Simulation summary

Within r2SCAN+U, MnFe3(PO4)4 in Pm is found to have a volume per atom of 11.4 A^3/atom.

Within r²SCAN, MgNb4Ru5 in P4/mmm is found to have a crystallographic density Dx of 9.53 g/cm³.